DFT results

Calculations on NiAs-type titanium(II) sulfide (uniaxial strain ∥ [1-100]: -3.6%, transverse dimensions constant) with PBEsol yield a DOS near EF (about ±0.2 eV) of 0.461 states/eV per atom, an average Fermi velocity of 2.873 10⁵ m/s, a ΔE vs. the undeformed cell of 13.60 meV atom⁻¹ and a uniaxial stress (tension positive) of -9.259 GPa.
Calculations on the (11-20) surface of PtCo₂Te₆ (#162) (13.4 Å thin film) with HSE06 yield a calculated band gap of 0.00 eV.
Calculations on a neutral calcium vacancy (16-fold site) in Al₂Pt₇Ca₃ (#12) (36 atoms/cell) with r²SCAN (remark: doubtful: a label or description may not fit the structure that was computed) yield an average nearest-neighbor outward relaxation at the defect site of -0.182 Å.
Calculations on Ga₃La₄Si (#25) with r²SCAN (remark: metallic, and in good metals electrons carry most of the heat) yield a B/G of 1.68, a longitudinal elastic wave velocity (vl) of 3.99 km s⁻¹, a shear wave velocity of 2.30 km s⁻¹, a mean sound velocity vm of 2.55 km s⁻¹, a Debye temperature (ΘD) of 252 K and a minimum lattice thermal conductivity of 0.52 W m⁻¹ K⁻¹.
With r²SCAN, we obtain for TiNiSi-type PtTiGe a V/N of 15.6 A^3/atom.
With optB86b-vdW, we obtain for a neutral niobium vacancy (next to 4 Ge, 2 Nb, 4 Si and 2 Ti) in ordered TiNbSi₁.₂₅Ge₀.₇₅ (#6) (32 atoms/cell) a DOS near EF (about ±0.4 eV) of 0.637 states/eV per atom.
Calculations on Al₄GaAg (#13) with r²SCAN yield an ε″ (interband, 0.5 eV) of 182, an ε″ (interband, 0.75 eV) of 110, an ε″ (interband, 1 eV) of 88, an ε″ (interband, 1.25 eV) of 71, an ε″ (interband, 1.5 eV) of 60 and an ε″ (interband, 2 eV) of 29.
Calculations on NaRbO (#129) with r²SCAN yield a closest Na–O contact distance of 2.38 Å and a closest Rb–O contact distance of 2.92 Å.
Calculations on SrAg2SnO4 (P2/c) with r²SCAN yield a ρ_calc of 6.14 g/cm3, a signed distance to the hull of all other phases (positive above) of 48 meV atom⁻¹ and an energy of cohesion of 4.33 eV/atom.
With r2SCAN+U+rVV10, we obtain for FrNaFe2Cl8 (C2/m) a largest on-site spin moment (sphere-integrated) of 3.90 μ_B.
With r²SCAN, we obtain for YAuGe (P-62m) a shear modulus μ of 51.7 GPa, a Young modulus of 133 GPa, a Poisson ratio (ν) of 0.28, a ρ_calc of 9.72 g/cm3, an incompressibility K of 101 GPa and a Ranganathan–Ostoja-Starzewski anisotropy index of 0.10.
Calculations on BiPdCa (#216) with LDA yield an elastic modulus C44 of 23.46 GPa, an isotropic Poisson ratio (VRH) of 0.328, a polycrystalline P-wave velocity of 3.674 km s⁻¹, an aggregate shear-wave velocity VS of 1.861 km s⁻¹ and a Debye temperature ΘD from the average sound velocity of 214.9 K.
Calculations on Li2VO2(PO4) (Pna21) with r²SCAN (remark: signs depend on the cell's orientation) yield a piezoelectric modulus e15 of 0.07 C m⁻², a piezoelectric modulus e24 of 0.48 C m⁻², a piezoelectric modulus e31 of 0.15 C m⁻², a piezoelectric modulus e32 of 0.33 C m⁻² and a piezoelectric modulus e33 of 0.05 C m⁻².
Calculations on Al₂Pd₂NiMnTi₂ (#115) with r²SCAN yield an electron occupation of the 4d subshell per palladium atom of 9.2, a mean energy of the filled palladium 4d states measured from the Fermi level of -4.61 eV, an electron occupation of the 3p subshell per aluminum atom of 2.6 and a mean energy of the filled aluminum 3p states measured from the Fermi level of -3.54 eV.
With r²SCAN, we obtain for TcMg₂O₄ (#44) a bulk modulus K of 150 GPa.
Calculations on Pd₂Y₅Er₂Te₂ (#44) with r²SCAN yield a square root of the a-axis mean-square displacement of Er at 298 K of 0.113 Å, an rms displacement u_rms of Er along [010] at T = 298 K of 0.091 Å, an Er c-axis RMS displacement at 298 K of 0.102 Å, a square root of the a-axis mean-square displacement of Y at 298 K of 0.096 Å, an rms displacement u_rms of Y along [010] at T = 298 K of 0.096 Å and an Y c-axis RMS displacement at 298 K of 0.097 Å.
With r2SCAN with HSE06 band edges, we obtain for a hydrogen interstitial in Zr₂ON₂ (#1) a trap level Et − Ev (1+/1-) of 2.00 eV and a trap depth Ec − Et (1+/1-) of 0.65 eV.
With r2SCAN+rVV10 with HSE06 band edges, we obtain for KErTe₂(10-14) on a Si(111) substrate, fit 4 (remark: 4f levels left out) a valence band offset ΔEv (positive if lower in Si) of -0.789 eV and a conduction band offset ΔEc (positive if lower in Si) of -0.258 eV.
Calculations on Mg3ZnGa3Ge2 (P-62m) with r²SCAN yield an unscreened plasma frequency of 5.49 eV, a root-mean-square Fermi velocity of 8.34 ×10⁵ m/s, a ρλ of 14.4 ×10⁻¹⁶ Ω m², a plasma frequency along the direction where it is lowest of 5.38 eV, a maximum Drude plasma frequency of 5.71 eV and a ρ × λ (best axis) of 13.6 ×10⁻¹⁶ Ω m².
With r²SCAN, we obtain for Pd₃Ni/ZrO₂ (remark: a learned potential made the glass) a work function Φ of the detached electrode of 4.842 eV and an unrelaxed Wad of 1.533 J/m2.
Calculations on BiHgEuK (#216) with r2SCAN+rVV10 yield a closest Eu–Hg contact distance of 3.47 Å, a closest K–Bi contact distance of 3.47 Å and a closest K–Hg contact distance of 3.47 Å.
With r2SCAN+rVV10, we obtain for Sn₂PaRb₃S₆ (#12) an elastic stiffness constant C44 of 23.7 GPa, an elastic stiffness constant C55 of 24.7 GPa, an elastic stiffness constant C66 of 21.8 GPa, an elastic stiffness constant C15 of -9.9 GPa, an elastic stiffness constant C25 of 11.0 GPa and an elastic stiffness constant C35 of 1.4 GPa.
Calculations on amorphous Ta₀.₇₁Ti₀.₂₉O₂.₃₅ with r2SCAN+rVV10 (remark: a learned potential made the glass) yield a κ_min (Cahill-Pohl, 300 K) of 0.82 W m⁻¹ K⁻¹, a high-temperature k_min from the Cahill model of 0.89 W m⁻¹ K⁻¹, a longitudinal speed of sound of 4.35 km s⁻¹ and a transverse sound velocity vt of 2.33 km s⁻¹.
Calculations on PdGa5 (I4/mcm) with r²SCAN yield an ε″ (interband, 3 eV) of 18 and an ε″ (interband, 5 eV) of 5.5.